Computed values

YCd3 (#225) / DFT (PBEsol) / minimum optical phonon frequency ω_min at the Γ point (imaginary modes negative) 98.88 1/cm
W3CrSi8 (P4/mmm) / r2SCAN meta-GGA / E_form -0.28 eV per atom